First-principles data

Within r²SCAN+rVV10, KPrTe4 [P4/nbm] is found to have a shear modulus of 18.6 GPa, a Young's modulus of 46.1 GPa, a Poisson ratio of 0.24, a density of 5.46 g/cm³, a hydrostatic bulk modulus of 26.9 GPa and a universal anisotropy index of 1.2.
monoclinic Be2RbF5 [No. 5] was studied in DFT (r2SCAN), where its shear modulus equals 15.1 GPa, its Young's modulus equals 36.3 GPa, its Poisson ratio equals 0.20, its density equals 2.93 g/cm³, its hydrostatic bulk modulus equals 18.3 GPa and its universal anisotropy index equals 2.0.